{"formula": "Pt6Zn2N", "sg": "Fm-3m", "xc": "DFT-HSE06", "conventional cell volume (Z = 4) [Å³]": 516.0, "volume per atom [Å³]": 14.33}
{"formula": "Ca4 F1 H7", "sg": "P4̄3m", "xc": "DFT-r2SCAN", "conventional cell volume (Z = 1) [Å³]": 159.7, "volume per atom [Å³]": 13.31}
{"formula": "Ir6 Mn1 Nb4 Ru1", "sg": "C2/m", "xc": "DFT-r2SCAN", "cell volume [Å³]": 363.2, "number of atoms in the cell": 24}
{"formula": "Li2BaSrP2", "sg": "C2/m", "xc": "DFT-PBEsol", "conventional cell volume (12 atoms) [Å³]": 276.6}
{"formula": "Ge9 Si1", "sg": "Imm2", "xc": "GFN1-xTB (tight binding)", "volume of the unit cell [Å³]": 482.3, "number of formula units Z": 2}
{"formula": "Cs1 K1 Si2", "sg": "P23", "xc": "DFT-r2SCAN", "volume of the conventional unit cell [Å³]": 2275, "number of formula units Z": 16}
{"formula": "Mo1 Se2 Sn3 Te6", "sg": "P3m1", "xc": "rev-vdW-DF2", "volume of the unit cell (Z = 1) [Å³]": 335.6}
{"formula": "Ag1 Ga1 Se1 Te1", "sg": "I2₁2₁2₁", "xc": "DFT (LDA)", "volume of the unit cell (Z = 4) [Å³]": 417.6}